Computed values

Task: estimate the r²SCAN+rVV10 result for MgGa₂Te₄ [I4̄2m, tetragonal] (300 K).
Answer: median group velocity vg of the heat carriers in the direction of maximum thermal conductivity 1.3 km/s and median lifetime of heat-carrying phonons along the direction of highest thermal conductivity 29 ps

Task: estimate the r²SCAN+rVV10 result for the (211) facet of kesterite-type Cu₂ZnGeTe₄.
Answer: surface energy σ 0.56 J m-2

Q: What does WC give for LaInSeTe [R3m]?
A: The effective mass of electrons is 0.87 m_0.

Task: estimate the r²SCAN+rVV10 result for CdGe2SeTe2 [P3m1].
Answer: lowest optical phonon frequency at Γ (imaginary shown as negative) 42.79 1/cm

Task: estimate the r2SCAN meta-GGA result for Mn₂TiSb [Fm3̄m, cubic].
Answer: bare intraband plasma frequency ħω_p 2.86 eV, lowest plasmon excitation energy 17.93 eV, absorptance averaged over the solar spectrum in the opaque limit 47 %, daylight transmittance of a 10 nm film 20 % and ⟨ε2^inter⟩ (800–2500 nm) 27

Q: What does r2SCAN meta-GGA give for antiperovskite Ni₃CdN?
A: The shortest Ni–N bond length is 1.91 angstrom and the shortest Ni–Cd bond length is 2.70 angstrom.

Q: What does r²SCAN+D3(BJ) give for BeSe [P-3m1]?
A: The volume per atom is 18.3 Å3/atom.

Task: estimate the r2SCAN meta-GGA result for La₅Ir₂In [I4/mcm, tetragonal].
Answer: shortest La–Ir bond length 2.96 angstrom and shortest La–In bond length 3.50 angstrom

Task: estimate the DFT (PBEsol) result for Y2HfO5 [Cmcm].
Answer: calculated E_gap 4.23 eV

Q: What does r2SCAN meta-GGA give for KMn(SeO₄)₂ [P1̄, triclinic]?
A: The bulk modulus divided by modulus of rigidity is 1.49, the longitudinal acoustic velocity is 4.16 km/s, the shear sound velocity is 2.48 km/s, the mean sound velocity vm is 2.74 km/s, the θD is 333 K and the κ_min is 0.84 W/(m K).

Q: What does r2SCAN meta-GGA give for Ca₂Ni₄Ga₃Ge [P4̄m2, tetragonal]?
A: The volume scaling exponent of the magnetic moment is 1.92 and the modulus of hydrostatic compression is 97.9 GPa.

Q: What does r²SCAN+rVV10 shifted to the HSE06 gap give for Ca₂Sn₂Se₅ [Cmc2₁, orthorhombic]?
A: The static refractive index n(0) is 2.97, the high-frequency dielectric constant is 8.79, the real part of the complex refractive index at 589 nm is 3.07, the birefringence in the long-wavelength limit is 0.123, the Δn(589 nm) is 0.271 and the direct absorption edge (α = 1 μm⁻¹) is 1.00 eV.

Task: estimate the r²SCAN+rVV10 result for C₈H₁₆N₂O₃ [P1̄, triclinic].
Answer: bulk elastic modulus 16 GPa

Task: estimate the HSE06 hybrid DFT result for Al on Ti's site in Ba2Ti4O9F2 [C2/m] (site 4i at 0.17 0 0.23).
Answer: acceptor level (−/0) above Ev 1.10 eV and acceptor level (−/0) below Ec 3.01 eV

Task: estimate the r²SCAN+rVV10 result for Ta4Te5S3 [Cm].
Answer: mean radius of the first coordination shell around the tantalum site 2.646 angstrom

Q: What does r²SCAN+rVV10 give for In2Te2Se [I41md]?
A: The mean atoms-in-molecules (AIM) basin volume for In is 23.9 Å³, the mean atoms-in-molecules (AIM) basin volume for Te is 45.9 Å³ and the mean atoms-in-molecules (AIM) basin volume for Se is 48.0 Å³.

Task: estimate the HSE06 hybrid DFT result for SrIn₂I₄ [C2/m, monoclinic] (biaxially strained by -2.4% in the (010) plane, cell otherwise fixed).
Answer: calculated E_gap 2.65 eV

Q: What does r²SCAN with HSE06 band edges give for the point defect Mg_Y in YWN₃ [C2/c, monoclinic] (reduced coordinates (0, 0.09, 0.25), position 4e) (remark: further charges may be stable)?
A: The unpaired-spin count for q = +1 is 0.00, the unpaired-spin count for q = 0 is 1 and the unpaired-spin count for q = -1 is 0.00.

Q: What does r2SCAN meta-GGA give for IrAl₂Si₂ [C2/m, monoclinic]?
A: The ρ is 6.49 g/cm3, the atomization energy per atom is 5.13 eV/atom and the D(EF) is 0.14 per eV per atom.

Task: estimate the DFT (PBEsol) result for ZnCd₂O₃ [Cmc2₁, orthorhombic].
Answer: volume per atom 14.5 Å3/atom

Task: estimate the r2SCAN meta-GGA result for Ca₃Cu₂Zn₂P₄ [P3̄m1, trigonal].
Answer: calcium phonon band centre 178 1/cm, copper phonon band centre 150 1/cm, zinc phonon band centre 137 1/cm and phosphorus phonon band centre 265 1/cm

Q: What does r2SCAN meta-GGA give for LaTaN₂ [Pnma, orthorhombic]?
A: The bulk elastic modulus is 209 GPa.

Task: estimate the r²SCAN+U and HSE06 result for Ca₂Mn₂Si₄O₁₁(OH)₄·2H₂O [C2, monoclinic].
Answer: high-frequency dielectric constant 2.79, ε_ion 4.39, refractive index 1.67, birefringence δ 0.068, electronic zero-frequency reflectivity R(0) 0.063 and αel 30.1 Å³ per formula unit
In the lab, Ca2Mn2(Si4O11(OH)2)(OH)2(H2O)2 (ruizite) shows a refractive index of 1.734 (at 589 nm, greatest principal value).

Task: estimate the HSE06 hybrid DFT result for the point defect Srᵢ in beta-Sr₂SiO₄ (remark: further charges may be stable).
Answer: double donor level (+/2+) above Ev 5.29 eV, double donor level (+/2+) below Ec 1.04 eV, donor level (0/+) above Ev 5.71 eV and donor level (0/+) below Ec 0.63 eV

Q: What does r²SCAN+U give for CaNiPdO₄ [Imma, orthorhombic]?
A: The average Bader charge of Ca is 1.57 e, the average Bader charge of Ni is 1.31 e, the average Bader charge of Pd is 1.47 e and the average Bader charge of O is -1.09 e.

Task: estimate the HSE06 hybrid DFT result for Na₂ZnGe₂Se₆ [I4/mcm, tetragonal].
Answer: calculated minimum direct band gap 2.58 eV

Q: What does r²SCAN+U and HSE06 give for BaMo₂(P₂O₇)₂ [C2/c, monoclinic]?
A: The static dielectric constant ε0 is 9.4.

Q: What does r²SCAN+rVV10 give for La3YAs4 [Cmmm]?
A: The volume-normalized absorption cross section of a small nanosphere in water (400–700 nm) is 10 μm²/μm³ and the volume-normalized absorption cross section of a small nanosphere in water (700–1350 nm) is 4.4 μm²/μm³.

Task: estimate the r2SCAN meta-GGA result for Li₆Ba₈Mg₂NF₂₃ [I4/mmm, tetragonal].
Answer: G-modulus 47 GPa and Young's modulus (Y) 118 GPa

Task: estimate the HSE06 hybrid DFT result for Ba₄As₂Se [Fd3̄m, cubic].
Answer: calculated minimum direct band gap 1.65 eV and calculated electronic band gap Eg with SOC included 1.60 eV

Q: What does HSE06 hybrid DFT give for Sr2PtZn [R3m] (remark: without LO-TO splitting)?
A: The highest phonon wavenumber at q = 0 (without LO–TO splitting) is 183 1/cm.

Task: estimate the r²SCAN+rVV10 result for 1L phosphorene in contact with W(110) (remark: the sheet didn't stay whole).
Answer: unrelaxed interfacial cleavage energy 4.635 J m-2, sheet-to-surface distance 2.031 angstrom, WF of the contact 4.962 eV and vacuum-level shift ΔE_vac upon sheet adsorption -0.583 eV